| crystal | symmetry | method | result |
|---|---|---|---|
| Ca2CoTeO6 | P21/c | r²SCAN+U | elastic constant (C44) 91.7 GPa; elastic constant (C55) 70.8 GPa; elastic constant (C66) 55.1 GPa; elastic constant (C15) 4.7 GPa; elastic constant (C25) -3.1 GPa; elastic constant (C35) 6.9 GPa |
| V5KS8 | Cm | DFT-r2SCAN | elastic constant (C44) 45.8 GPa; elastic constant (C55) 35.8 GPa; elastic constant (C66) 44.3 GPa; elastic constant (C15) 0.9 GPa; elastic constant (C25) 6.3 GPa; elastic constant (C35) 12.5 GPa |
| C12H8Ag2FeN8 | C2/c | r²SCAN+rVV10 | elastic constant (C44) 13.4 GPa; elastic constant (C55) 34.5 GPa; elastic constant (C66) 8.1 GPa; elastic constant (C15) -26.6 GPa; elastic constant (C25) 8.6 GPa; elastic constant (C35) -8.9 GPa |
| NH4ZrF5·H2O | P21/c | r²SCAN+rVV10 | elastic constant (C11) 109 GPa; elastic constant (C12) 24.1 GPa; elastic constant (C13) 25.7 GPa; elastic constant (C22) 67.5 GPa; elastic constant (C23) 28.8 GPa; elastic constant (C33) 34.7 GPa |